Computed values

| Crystal | Space group | Case | Theory | Remark | Result |
|---|---|---|---|---|---|
| FeCuC5N6O | I4mm, No. 107 | - | SevenNet-l3i5+D3(BJ) (machine-learned potential) | - | lowest optical phonon at the zone centre (negative if imaginary) -102.7 cm⁻¹ |
| SrPtGeO6 | P-31c, No. 163 | - | DFT-r2SCAN | - | electron density of states mass 23 m_e; effective density of conduction states at 300 K 2.7e+21 per cm³; distance to the next conduction band of its spin 0.00 eV; hole mass 1.6 m_e; hole density of states mass 3.7 m_e; effective density of valence states at 300 K 1.8e+20 per cm³ |
| AgCu2PSe4 | I-42m, No. 121 | - | DFT-r2SCAN | - | volume 22 Å³ per atom |
| Hf6WSi | Pm-3, No. 200 | - | RPA@r²SCAN | - | energy of formation 0.0 eV per atom |
| Ti6N5 | C2/m, No. 12 | - | DFT-r2SCAN | - | net moment 0.0 μB per atom |
| amorphous Fe72B23Cu5 | - | - | DFT-r2SCAN | a learned potential made the glass | density 7.354 g/cm³; mean coordination 12.1; mean bond length 2.455 Å; formation energy 0.033 eV/atom |
| UN2 | Fm-3m | holes | r²SCAN with spin–orbit coupling | The undoped crystal's own electrons and holes change the coefficient by 10 μV/K or more up to 10¹⁸ per cm³ at 600 K and up to 10²⁰ at 900 K, and the second set's often at heavier doping and lower temperature too. Those values hang on the gap, and on giving electrons and holes the same relaxation time. r2SCAN usually makes a gap too narrow. HSE06 gives these bands a gap of 1.35 eV | Seebeck coefficient at 600 K (doping 1e+18 per cm³) 490 μV/K; Seebeck coefficient at 600 K (doping 1e+19 per cm³) 604 μV/K; Seebeck coefficient at 600 K (doping 1e+20 per cm³) 413 μV/K; Seebeck coefficient at 600 K (doping 1e+21 per cm³) 222 μV/K |
| PdSe2 (001) on a HfGeTe4 (010) substrate | - | - | r²SCAN+rVV10 | - | work of separation 0.25 J/m²; shortest distance across 3.26 Å; interface dipole -0.02 eV |